DFT results

crystal  space group  functional  enthalpy of formation [eV per atom]
LaYCrO₆  P2/c  DFT-r2SCAN  -3.01
Ta₃AuN  Cmcm  DFT-r2SCAN  -0.61